First-principles data

monoclinic BaSrNBr (P2/m)
functional: DFT (LDA)
remark: doubtful: it includes the strain energy of another functional's geometry
Sr<sub>2</sub>NBr–Ba<sub>2</sub>NBr mixing energy (R-3m endmembers as reference): 34.25 meV/atom